First-principles data

Cd<sub>2</sub>HfTiO<sub>6</sub> [R3, #146]
functional: r²SCAN
average volume per atom: 12.5 A^3/atom

Ba<sub>2</sub>V<sub>3</sub>O<sub>9</sub> [P2<sub>1</sub>, #4]
functional: r2SCAN+U
calculated density: 4.54 g/cm3
decomposition energy (negative if stable): -1 meV atom⁻¹

La<sub>2</sub>NiSb [Pnma, #62], +2% uniaxial deformation along [001]
functional: HSE06
average volume per atom: 27.9 A^3/atom

Na<sub>2</sub>Tl(CO<sub>3</sub>)(PO<sub>4</sub>) [P2<sub>1</sub>/m, #11]
functional: r2SCAN+SOC
r2SCAN band gap with spin-orbit coupling: 1.83 eV

InGeIrO<sub>6</sub> [P-31c, #163]
functional: r²SCAN
magnitude of the Ge quadrupole coupling constant: 10.8 MHz
highest-frequency Ge NQR line: 1.81 MHz
electric field gradient V<sub>zz</sub> at O: -8.58 ×10²¹ V/m²
EFG asymmetry parameter η at the O site: 0.32
magnitude of the O quadrupole coupling constant: 5.31 MHz
highest-frequency O NQR line: 1.56 MHz

ThTi<sub>2</sub>O<sub>6</sub> (thorium titanate) [C2/m, #12]
functional: r2SCAN+rVV10
shear modulus: 70 GPa
Young's modulus (Y): 183 GPa

zinc-blende GaSb [F-43m]
functional: OFR2
average volume per atom: 28.2 A^3/atom

RuMo3 [P21/m]
functional: r²SCAN
ΔE<sub>f</sub>: 0.25 eV/atom

RbK₂InI₄ [P2/m, monoclinic]
functional: HSE06
calculated band-gap energy: 3.64 eV

Cs<sub>2</sub>TlI<sub>5</sub> [I4mm, #107]
functional: r2SCAN+rVV10
VBM-referenced center of mass of the occupied I 5p partial DOS: -1.37 eV

AlBN2 [Pm], +1.5% biaxial strain in the (100) plane, other dimensions held
functional: HSEsol
calculated band-gap energy: 2.59 eV

Cs<sub>2</sub>HgBr [Cmcm, #63]
functional: r2SCAN+rVV10
reflectance at 450 nm: 7 %
reflectance at 550 nm: 10 %
reflectance at 633 nm: 16 %
reflectance at 650 nm: 17 %